Computed values

[HSE06] orthorhombic calcium indium sulfide [Cccm, No. 66], In interstitial (remark: further charges may be stable): transition level above valence band (+3/+1) = 0.61 eV, transition level below conduction band (+3/+1) = 2.50 eV, transition level above valence band (+1/0) = 3.08 eV, transition level below conduction band (+1/0) = 0.02 eV
[r²SCAN] Cu3Sn(PO4)4 [Pm], (101) surface, ending in 2 O over O: mean surface energy = 0.51 J/m², mean tensile surface stress averaged over directions = 0.3 N/m